DFT results

triclinic Sr(ClO4)2·4H2O in #2 was studied in r2SCAN+rVV10, where its elastic constant C11 equals 44.7 GPa, its elastic constant C12 equals 30.0 GPa, its elastic constant C13 equals 14.3 GPa, its elastic constant C22 equals 43.3 GPa, its elastic constant C23 equals 18.6 GPa and its elastic constant C33 equals 33.3 GPa.
orthorhombic Mg2Ni7P4 in #31 was studied in r2SCAN meta-GGA, where its mean atoms-in-molecules (AIM) charge on Mg equals 1.67 e, its mean atoms-in-molecules (AIM) charge on Ni equals -0.05 e and its mean atoms-in-molecules (AIM) charge on P equals -0.74 e.
Within r2SCAN meta-GGA, monoclinic Pd8Sn2Se in #12 is found to have an average interband ε₂ between 800 and 2500 nm of 33.
The (20-21) face of hexagonal LiCu3 in #194 was studied in r2SCAN meta-GGA, where its vacuum work function equals 3.80 eV.
orthorhombic BaMgCdSb2 in #62 (temperature: 600, bands: hse06, carriers: electrons, doping: 19) was studied in strained cells' levels (r2SCAN, without spin-orbit coupling), where its conduction-band deformation potential equals 3.2 eV.
a film of NiSi2 (110) [Fm-3m] on Ba2NF (10-14) [R-3m] was studied in r2SCAN+rVV10 (remark: this method failed a lab check: work of separation), where its work of separation equals 1.82 J m⁻².
MgBe2P2 in P-3m1 was studied in r2SCAN+rVV10, where its net magnetization equals 0.00 μB per atom.
tetragonal CaIr4B4 in #86 was studied in r2SCAN meta-GGA, where its unscreened plasma frequency equals 3.06 eV, its Fermi-surface rms average of vF equals 2.88 ×10⁵ m/s, its resistivity–mean free path product (ρλ) equals 17.9 ×10⁻¹⁶ Ω m², its minimum plasma energy ħω_p equals 1.74 eV, its max. plasma freq. equals 4.70 eV and its figure of merit ρλ along the optimal transport axis equals 8.45 ×10⁻¹⁶ Ω m².